{"formula": "C14 YMg2", "sg": "P63/mmc", "xc": "r²SCAN", "conventional cell volume [Å³]": 312.8, "number of atoms in the cell": 12}
{"formula": "Si7O13", "sg": "P21", "xc": "r²SCAN", "conventional cell volume [Å³]": 618.4, "number of atoms in the cell": 40}
{"formula": "Ti8GeO3(CO3)15", "sg": "P1", "xc": "r2SCANh", "conventional cell volume (Z = 1) [Å³]": 851.0}
{"formula": "InZnI3", "sg": "C2/m", "xc": "LDA", "conventional cell volume [Å³]": 691.7, "number of atoms in the cell": 20, "volume per atom [Å³]": 34.59}
{"formula": "CuNi2Ge2", "sg": "Pmma", "xc": "r²SCAN", "conventional cell volume [Å³]": 128.6, "number of formula units Z": 2, "volume per atom [Å³]": 12.86}
{"formula": "Er3TlN", "sg": "Pm-3m", "xc": "r²SCAN", "conventional cell volume [Å³]": 105.6, "number of atoms in the cell": 5, "volume per atom [Å³]": 21.12}
{"formula": "tetragonal silicon disulfide", "sg": "I-42d", "xc": "PET-OMAD-S (machine-learned potential)", "conventional cell volume (Z = 4) [Å³]": 261.2}
{"formula": "Ir4As4TeS3", "sg": "R3", "xc": "HSE06", "conventional cell volume (hexagonal axes) [Å³]": 613.7, "number of atoms in the cell": 36}